{"formula": "ordered Sn₀.₅Ge₀.₅Se", "sg": "Pmn2₁, No. 31", "xc": "r2SCAN+rVV10", "phonon cut-off frequency ν_max [cm^-1]": 231, "maximum ωLO(Γ) [cm^-1]": 231, "mean phonon frequency [cm^-1]": 119, "Debye temperature from the mean phonon frequency [K]": 229, "maximum phonon gap width Δω_max [cm^-1]": 12, "zero-point vibrational energy [meV per atom]": 22.2}
{"formula": "Cr₂(PO₄)I", "sg": "P2₁/c, No. 14", "xc": "r2SCAN+U", "phonon cut-off frequency ν_max [cm^-1]": 1269, "mean phonon frequency [cm^-1]": 404, "Debye temperature from the mean phonon frequency [K]": 776, "maximum phonon gap width Δω_max [cm^-1]": 255, "zero-point vibrational energy [meV per atom]": 75.2, "specific heat cv at 298 K [J/g·K]": 0.444}
{"formula": "NaSmCoWO₆", "sg": "P2₁, No. 4", "xc": "r2SCAN+U", "phonon cut-off frequency ν_max [cm^-1]": 883, "maximum ωLO(Γ) [cm^-1]": 880, "mean phonon frequency [cm^-1]": 335, "Debye temperature from the mean phonon frequency [K]": 642, "maximum phonon gap width Δω_max [cm^-1]": 19, "zero-point vibrational energy [meV per atom]": 62.2}
{"formula": "boron trichloride", "sg": "P6₃/m, No. 176", "xc": "r2SCAN+rVV10", "phonon cut-off frequency ν_max [cm^-1]": 982, "maximum ωLO(Γ) [cm^-1]": 982, "mean phonon frequency [cm^-1]": 307, "Debye temperature from the mean phonon frequency [K]": 589, "maximum phonon gap width Δω_max [cm^-1]": 447, "zero-point vibrational energy [meV per atom]": 57.1}
{"formula": "Ba₂RhOF₆", "sg": "Cc, No. 9", "xc": "DFT-r2SCAN", "remark": "may be too low, without LO-TO splitting", "phonon cut-off frequency ν_max [cm^-1]": 687}
{"formula": "α-trisodium phosphate", "sg": "P4̄2₁c, No. 114", "xc": "DFT-r2SCAN", "phonon cut-off frequency ν_max [cm^-1]": 1112, "maximum ωLO(Γ) [cm^-1]": 1112, "mean phonon frequency [cm^-1]": 391, "Debye temperature from the mean phonon frequency [K]": 749, "maximum phonon gap width Δω_max [cm^-1]": 338, "zero-point vibrational energy [meV per atom]": 72.6}
{"formula": "RuBi4I2", "sg": "I4/m", "xc": "r2SCAN+rVV10", "phonon cut-off frequency ν_max [cm^-1]": 274, "mean phonon frequency [cm^-1]": 91, "Debye temperature from the mean phonon frequency [K]": 175, "maximum phonon gap width Δω_max [cm^-1]": 40, "zero-point vibrational energy [meV per atom]": 17.0, "specific heat cv at 298 K [J/g·K]": 0.143}
{"formula": "Cu₂ZrTe₂S", "sg": "C2/m, No. 12", "xc": "DFT-r2SCAN", "phonon cut-off frequency ν_max [cm^-1]": 316, "maximum ωLO(Γ) [cm^-1]": 316, "mean phonon frequency [cm^-1]": 152, "Debye temperature from the mean phonon frequency [K]": 292, "maximum phonon gap width Δω_max [cm^-1]": 25, "zero-point vibrational energy [meV per atom]": 28.3}
{"formula": "InGaWO₆", "sg": "P3̄1c, No. 163", "xc": "DFT-r2SCAN", "phonon cut-off frequency ν_max [cm^-1]": 822, "mean phonon frequency [cm^-1]": 375, "Debye temperature from the mean phonon frequency [K]": 718, "maximum phonon gap width Δω_max [cm^-1]": 49, "zero-point vibrational energy [meV per atom]": 69.7, "specific heat cv at 298 K [J/g·K]": 0.361}
{"formula": "CoSnTeO₆", "sg": "P3̄1c, No. 163", "xc": "r2SCAN+U", "phonon cut-off frequency ν_max [cm^-1]": 698, "mean phonon frequency [cm^-1]": 388, "Debye temperature from the mean phonon frequency [K]": 744, "maximum phonon gap width Δω_max [cm^-1]": 44, "zero-point vibrational energy [meV per atom]": 72.2, "specific heat cv at 298 K [J/g·K]": 0.410}
{"formula": "Sr₂CuGaO₃S", "sg": "P4/nmm, No. 129", "xc": "DFT-r2SCAN", "phonon cut-off frequency ν_max [cm^-1]": 690, "maximum ωLO(Γ) [cm^-1]": 687, "mean phonon frequency [cm^-1]": 250, "Debye temperature from the mean phonon frequency [K]": 480, "maximum phonon gap width Δω_max [cm^-1]": 32, "zero-point vibrational energy [meV per atom]": 46.6}
{"formula": "CuHg₂BSe₄", "sg": "I4̄, No. 82", "xc": "DFT-r2SCAN", "remark": "may be too low, without LO-TO splitting", "phonon cut-off frequency ν_max [cm^-1]": 555}
{"formula": "Na₄CdP₂", "sg": "R3̄m, No. 166", "xc": "r2SCAN+rVV10", "phonon cut-off frequency ν_max [cm^-1]": 389, "maximum ωLO(Γ) [cm^-1]": 389, "mean phonon frequency [cm^-1]": 161, "Debye temperature from the mean phonon frequency [K]": 308, "maximum phonon gap width Δω_max [cm^-1]": 64, "zero-point vibrational energy [meV per atom]": 29.9}
{"formula": "zirconium diselenide", "sg": "P6₃mc, No. 186", "xc": "r2SCAN+rVV10", "phonon cut-off frequency ν_max [cm^-1]": 263, "mean phonon frequency [cm^-1]": 147, "Debye temperature from the mean phonon frequency [K]": 283, "maximum phonon gap width Δω_max [cm^-1]": 0, "zero-point vibrational energy [meV per atom]": 27.4, "specific heat cv at 298 K [J/g·K]": 0.286}
{"formula": "Cu2GeSe3", "sg": "Cc", "xc": "DFT-r2SCAN", "remark": "may be too low, without LO-TO splitting", "phonon cut-off frequency ν_max [cm^-1]": 279}
{"formula": "Ga3AlO6", "sg": "P-1", "xc": "DFT-r2SCAN", "phonon cut-off frequency ν_max [cm^-1]": 823, "maximum ωLO(Γ) [cm^-1]": 816, "mean phonon frequency [cm^-1]": 419, "Debye temperature from the mean phonon frequency [K]": 804, "maximum phonon gap width Δω_max [cm^-1]": 0, "zero-point vibrational energy [meV per atom]": 78.0}
{"formula": "lanthanum beryllate", "sg": "C2/c, No. 15", "xc": "DFT-r2SCAN", "phonon cut-off frequency ν_max [cm^-1]": 909, "maximum ωLO(Γ) [cm^-1]": 909, "mean phonon frequency [cm^-1]": 407, "Debye temperature from the mean phonon frequency [K]": 781, "maximum phonon gap width Δω_max [cm^-1]": 0, "zero-point vibrational energy [meV per atom]": 75.8}
{"formula": "YZr₄O₉", "sg": "P1, No. 1", "xc": "DFT-r2SCAN", "phonon cut-off frequency ν_max [cm^-1]": 691, "maximum ωLO(Γ) [cm^-1]": 691, "mean phonon frequency [cm^-1]": 348, "Debye temperature from the mean phonon frequency [K]": 668, "maximum phonon gap width Δω_max [cm^-1]": 0, "zero-point vibrational energy [meV per atom]": 64.8}
{"formula": "CaY₂Te₄", "sg": "P2/m, No. 10", "xc": "r2SCAN+rVV10", "phonon cut-off frequency ν_max [cm^-1]": 220, "maximum ωLO(Γ) [cm^-1]": 220, "mean phonon frequency [cm^-1]": 116, "Debye temperature from the mean phonon frequency [K]": 223, "maximum phonon gap width Δω_max [cm^-1]": 0, "zero-point vibrational energy [meV per atom]": 21.6}
{"formula": "CuCrHfS₄", "sg": "Imma, No. 74", "xc": "DFT-r2SCAN", "remark": "may be too low, without LO-TO splitting", "phonon cut-off frequency ν_max [cm^-1]": 397}
{"formula": "gallium", "sg": "Cmce, No. 64", "measured": "Debye temperature = 317 K (orthorhombic, approximate)", "xc": "DFT-r2SCAN", "phonon cut-off frequency ν_max [cm^-1]": 242, "mean phonon frequency [cm^-1]": 132, "Debye temperature from the mean phonon frequency [K]": 254, "maximum phonon gap width Δω_max [cm^-1]": 21, "zero-point vibrational energy [meV per atom]": 24.6, "specific heat cv at 298 K [J/g·K]": 0.344}
{"formula": "EuSnTeO6", "sg": "P312", "xc": "DFT-r2SCAN", "remark": "may be too low, without LO-TO splitting", "phonon cut-off frequency ν_max [cm^-1]": 634}
{"formula": "YAl₇N₈", "sg": "Cm, No. 8", "xc": "DFT-r2SCAN", "phonon cut-off frequency ν_max [cm^-1]": 878, "maximum ωLO(Γ) [cm^-1]": 878, "mean phonon frequency [cm^-1]": 489, "Debye temperature from the mean phonon frequency [K]": 938, "maximum phonon gap width Δω_max [cm^-1]": 0, "zero-point vibrational energy [meV per atom]": 91.0}
{"formula": "C5H9N2O8Tm", "sg": "C2221", "xc": "r2SCAN+rVV10", "phonon cut-off frequency ν_max [cm^-1]": 3476, "maximum ωLO(Γ) [cm^-1]": 3476, "mean phonon frequency [cm^-1]": 993, "Debye temperature from the mean phonon frequency [K]": 1904, "maximum phonon gap width Δω_max [cm^-1]": 1197, "zero-point vibrational energy [meV per atom]": 184.6}
{"formula": "CuAl2-type Ta₂Ni", "xc": "DFT-r2SCAN", "phonon cut-off frequency ν_max [cm^-1]": 346, "mean phonon frequency [cm^-1]": 161, "Debye temperature from the mean phonon frequency [K]": 310, "maximum phonon gap width Δω_max [cm^-1]": 0, "zero-point vibrational energy [meV per atom]": 30.0, "specific heat cv at 298 K [J/g·K]": 0.168}
{"formula": "CePtIn", "sg": "P6̄2m, No. 189", "xc": "DFT-r2SCAN", "phonon cut-off frequency ν_max [cm^-1]": 169, "mean phonon frequency [cm^-1]": 98, "Debye temperature from the mean phonon frequency [K]": 188, "maximum phonon gap width Δω_max [cm^-1]": 0, "zero-point vibrational energy [meV per atom]": 18.3, "specific heat cv at 298 K [J/g·K]": 0.163}
{"formula": "ThB₂O₅", "sg": "C2/c, No. 15", "xc": "DFT-r2SCAN", "phonon cut-off frequency ν_max [cm^-1]": 1534, "maximum ωLO(Γ) [cm^-1]": 1534, "mean phonon frequency [cm^-1]": 540, "Debye temperature from the mean phonon frequency [K]": 1036, "maximum phonon gap width Δω_max [cm^-1]": 166, "zero-point vibrational energy [meV per atom]": 100.4}
{"formula": "ordered Na₀.₅Li₀.₅NbSe₂", "sg": "P3̄m1, No. 164", "xc": "DFT-r2SCAN", "phonon cut-off frequency ν_max [cm^-1]": 391, "maximum ωLO(Γ) [cm^-1]": 391, "mean phonon frequency [cm^-1]": 193, "Debye temperature from the mean phonon frequency [K]": 370, "maximum phonon gap width Δω_max [cm^-1]": 0, "zero-point vibrational energy [meV per atom]": 35.9}
{"formula": "ZnFeP₂O₇", "sg": "P1̄, No. 2", "xc": "r2SCAN+U", "phonon cut-off frequency ν_max [cm^-1]": 1229, "maximum ωLO(Γ) [cm^-1]": 1229, "mean phonon frequency [cm^-1]": 482, "Debye temperature from the mean phonon frequency [K]": 924, "maximum phonon gap width Δω_max [cm^-1]": 203, "zero-point vibrational energy [meV per atom]": 89.6}
{"formula": "zinc disulfate", "sg": "P1̄, No. 2", "xc": "DFT-r2SCAN", "phonon cut-off frequency ν_max [cm^-1]": 1361, "maximum ωLO(Γ) [cm^-1]": 1361, "mean phonon frequency [cm^-1]": 518, "Debye temperature from the mean phonon frequency [K]": 993, "maximum phonon gap width Δω_max [cm^-1]": 223, "zero-point vibrational energy [meV per atom]": 96.2}
{"formula": "Na₃AuS₂", "sg": "R3̄c, No. 167", "xc": "DFT-r2SCAN", "phonon cut-off frequency ν_max [cm^-1]": 381, "maximum ωLO(Γ) [cm^-1]": 381, "mean phonon frequency [cm^-1]": 163, "Debye temperature from the mean phonon frequency [K]": 312, "maximum phonon gap width Δω_max [cm^-1]": 79, "zero-point vibrational energy [meV per atom]": 30.3}
{"formula": "iseite (Mn₂Mo₃O₈)", "xc": "r2SCAN+U", "phonon cut-off frequency ν_max [cm^-1]": 826, "mean phonon frequency [cm^-1]": 380, "Debye temperature from the mean phonon frequency [K]": 729, "maximum phonon gap width Δω_max [cm^-1]": 79, "zero-point vibrational energy [meV per atom]": 70.7, "specific heat cv at 298 K [J/g·K]": 0.460}